First-principles data

According to r2SCAN+U+rVV10, triclinic FeOF3 (P-1) has a m_e* (DOS) of 31 m0, an electron effective density of states (Nc) at room temperature of 4.4e+21 per cm³, an energy separation to the next conduction band of the same spin of 0.00 eV, a hole density-of-states effective mass of 44 m0, an effective density of states in the valence band at room temperature of 7.4e+21 per cm³ and an E(VB) − E(VB−1) in the spin channel of the valence-band maximum of 0.02 eV. At the r2SCAN level, tetragonal SrAgTlF6 (P42nm) shows a m_e* (DOS) of 0.64 m0, an electron effective density of states (Nc) at room temperature of 1.3e+19 per cm³, an energy separation to the next conduction band of 0.73 eV, a hole mass of 5.0 m0, a hole density-of-states effective mass of 22 m0 and an effective density of states in the valence band at room temperature of 2.7e+21 per cm³. According to r2SCAN, orthorhombic Ga3YBaO7 (Cmm2) has a m_e* (DOS) of 0.39 m0, an electron effective density of states (Nc) at room temperature of 6.1e+18 per cm³, an energy separation to the next conduction band of 1.82 eV, a hole mass of 7.9 m0, a hole density-of-states effective mass of 10 m0 and an effective density of states in the valence band at room temperature of 8.1e+20 per cm³. According to r2SCAN, tetragonal Cd2Rb3Cl2F5 (I4/mmm) has a m_e* (DOS) of 0.49 m0, an electron effective density of states (Nc) at room temperature of 8.5e+18 per cm³, an energy separation to the next conduction band of 1.25 eV, a hole mass of 4.1 m0, a hole density-of-states effective mass of 7.1 m0 and an effective density of states in the valence band at room temperature of 4.8e+20 per cm³. According to r2SCAN+rVV10, orthorhombic InCdBr3 (Pnma) has a m_e* (DOS) of 1.7 m0, an electron effective density of states (Nc) at room temperature of 5.7e+19 per cm³, an energy separation to the next conduction band of 0.00 eV, a hole mass of 1.3 m0, a hole density-of-states effective mass of 2.3 m0 and an effective density of states in the valence band at room temperature of 8.5e+19 per cm³. At the r2SCAN+rVV10 level, orthorhombic SnAg2BaSe4 (Ama2) shows a m_e* (DOS) of 0.20 m0, an electron effective density of states (Nc) at room temperature of 2.3e+18 per cm³, an energy separation to the next conduction band of 0.84 eV, a hole mass of 0.93 m0, a hole density-of-states effective mass of 1.4 m0 and an effective density of states in the valence band at room temperature of 4.3e+19 per cm³. According to r2SCAN+rVV10, trigonal Cd5O6H2 (P-3m1) has a m_e* (DOS) of 0.22 m0, an electron effective density of states (Nc) at room temperature of 2.6e+18 per cm³, an energy separation to the next conduction band of 1.17 eV, a hole mass of 1.7 m0, a hole density-of-states effective mass of 6.8 m0 and an effective density of states in the valence band at room temperature of 4.5e+20 per cm³. At the r2SCAN+U level, Ba6Co11Ga2O26 (P-3m1) shows a m_e* (DOS) of 7.3 m0, an electron effective density of states (Nc) at room temperature of 5e+20 per cm³, an energy separation to the next conduction band of the same spin of 0.00 eV, a spin splitting between the conduction band edges of 0.16 eV, a hole mass of 13 m0 and a hole density-of-states effective mass of 10 m0. At the r2SCAN+rVV10 level, In3ZrCl7 (Cm) shows a m_e* (DOS) of 5.2 m0, an electron effective density of states (Nc) at room temperature of 3e+20 per cm³, an energy separation to the next conduction band of 0.01 eV, a hole mass of 0.65 m0, a hole density-of-states effective mass of 0.76 m0 and an effective density of states in the valence band at room temperature of 1.7e+19 per cm³. According to r2SCAN+U, triclinic CsK2Fe3P4O14Cl (P-1) has a m_e* (DOS) of 22 m0, an electron effective density of states (Nc) at room temperature of 2.5e+21 per cm³, an energy separation to the next conduction band of the same spin of 0.04 eV, a hole density-of-states effective mass of 17 m0, an effective density of states in the valence band at room temperature of 1.8e+21 per cm³ and an E(VB) − E(VB−1) in the spin channel of the valence-band maximum of 0.09 eV. According to r2SCAN, orthorhombic TlK (Cmce) has a m_e* (DOS) of 1.0 m0, an electron effective density of states (Nc) at room temperature of 2.7e+19 per cm³, an energy separation to the next conduction band of 0.00 eV, a hole mass of 0.99 m0, a hole density-of-states effective mass of 2.2 m0 and an effective density of states in the valence band at room temperature of 8.2e+19 per cm³. According to r2SCAN+rVV10, rhombohedral Pb2LiKBr6 (R3) has a m_e* (DOS) of 3.5 m0, an electron effective density of states (Nc) at room temperature of 1.6e+20 per cm³, an energy separation to the next conduction band of 0.05 eV, a hole mass of 0.76 m0, a hole density-of-states effective mass of 0.72 m0 and an effective density of states in the valence band at room temperature of 1.5e+19 per cm³. According to r2SCAN, Ti3O3N2 (Cm) has a m_e* (DOS) of 3.3 m0, an electron effective density of states (Nc) at room temperature of 1.5e+20 per cm³, an energy separation to the next conduction band of 0.04 eV, a hole mass of 1.6 m0, a hole density-of-states effective mass of 1.6 m0 and an effective density of states in the valence band at room temperature of 5.1e+19 per cm³. At the r2SCAN level, monoclinic SrTeO4 (P2/c) shows a m_e* (DOS) of 0.56 m0, an electron effective density of states (Nc) at room temperature of 1e+19 per cm³, an energy separation to the next conduction band of 1.91 eV, a hole mass of 3.0 m0, a hole density-of-states effective mass of 3.7 m0 and an effective density of states in the valence band at room temperature of 1.8e+20 per cm³. According to r2SCAN, trigonal MnZnSr2O2S2 (P3m1) has a m_e* (DOS) of 0.35 m0, an electron effective density of states (Nc) at room temperature of 5.1e+18 per cm³, an energy separation to the next conduction band of the same spin of 0.26 eV, a hole mass of 7.4 m0, a hole density-of-states effective mass of 6.5 m0 and an effective density of states in the valence band at room temperature of 4.1e+20 per cm³. According to r2SCAN, orthorhombic Li3ClF2 (Immm) has a m_e* (DOS) of 0.69 m0, an electron effective density of states (Nc) at room temperature of 1.4e+19 per cm³, an energy separation to the next conduction band of 2.02 eV, a hole mass of 1.2 m0, a hole density-of-states effective mass of 6.7 m0 and an effective density of states in the valence band at room temperature of 4.3e+20 per cm³. According to r2SCAN+rVV10, Ca(BF4)2 (R-3) has a m_e* (DOS) of 6.0 m0, an electron effective density of states (Nc) at room temperature of 3.7e+20 per cm³, an energy separation to the next conduction band of 0.00 eV, a hole mass of 14 m0, a hole density-of-states effective mass of 18 m0 and an effective density of states in the valence band at room temperature of 1.8e+21 per cm³. At the r2SCAN+rVV10 level, rhombohedral SrRb4Cl6 (R-3c) shows a m_e* (DOS) of 0.44 m0, an electron effective density of states (Nc) at room temperature of 7.3e+18 per cm³, an energy separation to the next conduction band of 1.19 eV, a hole mass of 19 m0, a hole density-of-states effective mass of 21 m0 and an effective density of states in the valence band at room temperature of 2.5e+21 per cm³. At the r2SCAN+rVV10 level, Ca3GeTe4 (Pmn21) shows a m_e* (DOS) of 1.0 m0, an electron effective density of states (Nc) at room temperature of 2.5e+19 per cm³, an energy separation to the next conduction band of 0.00 eV, a hole mass of 0.75 m0, a hole density-of-states effective mass of 2.0 m0 and an effective density of states in the valence band at room temperature of 6.9e+19 per cm³. At the r2SCAN+rVV10 level, monoclinic Sn2OBr2 (C2/m) shows a m_e* (DOS) of 1.5 m0, an electron effective density of states (Nc) at room temperature of 4.6e+19 per cm³, an energy separation to the next conduction band of 0.44 eV, a hole mass of 0.50 m0, a hole density-of-states effective mass of 2.3 m0 and an effective density of states in the valence band at room temperature of 8.8e+19 per cm³. At the r2SCAN level, rhombohedral NpLa3Rb3O8 (R-3m) shows a m_e* (DOS) of 4.5 m0, an electron effective density of states (Nc) at room temperature of 2.4e+20 per cm³, an energy separation to the next conduction band of the same spin of 0.02 eV, a spin splitting between the conduction band edges of 0.40 eV, a hole mass of 22 m0 and a hole density-of-states effective mass of 16 m0. At the r2SCAN+rVV10 level, triclinic C6H16Cu2N2O12 (P-1) shows a m_e* (DOS) of 20 m0, an electron effective density of states (Nc) at room temperature of 2.2e+21 per cm³, an energy separation to the next conduction band of the same spin of 1.46 eV, a hole mass of 34 m0, a hole density-of-states effective mass of 21 m0 and an effective density of states in the valence band at room temperature of 2.3e+21 per cm³. At the r2SCAN level, orthorhombic ZnOHF (Pnma) shows a m_e* (DOS) of 0.41 m0, an electron effective density of states (Nc) at room temperature of 6.6e+18 per cm³, an energy separation to the next conduction band of 1.87 eV, a hole mass of 1.8 m0, a hole density-of-states effective mass of 3.5 m0 and an effective density of states in the valence band at room temperature of 1.7e+20 per cm³. At the r2SCAN level, tetragonal TaRuRhO6 (P42nm) shows a m_e* (DOS) of 10 m0, an electron effective density of states (Nc) at room temperature of 8.5e+20 per cm³, an energy separation to the next conduction band of the same spin of 0.00 eV, a hole mass of 3.3 m0, a hole density-of-states effective mass of 3.6 m0 and an effective density of states in the valence band at room temperature of 1.7e+20 per cm³.